Simulation summary

When Cu2 Se3 Si1 (space group Imm2) is calculated with HSEsol, the conventional cell volume is 243.5 Å³ and the number of atoms in the cell is 12.
We ran HSE06 on B1 Ba1 F1 Mg1 O3 (space group P-6) and found that its cell volume V is 94.50 Å³ and its number of formula units Z is 1.